Simulation summary

compound, space group, method, result
PbZr2Sr3O9, "P-3m1, trigonal", mBEEF, conventional cell volume 218.8 Å³; number of atoms in the cell 15
Ga4Sc2Ca4O13, "I-42m, tetragonal", DFT (PBEsol), unit-cell volume (46 atoms) 752.0 Å³
SnPbPF, "Amm2, orthorhombic", DFT (PBEsol), unit cell volume (8 atoms) 178.5 Å³
KP3, "I4/mcm, tetragonal", TM, conventional cell volume (16 atoms) 461.0 Å³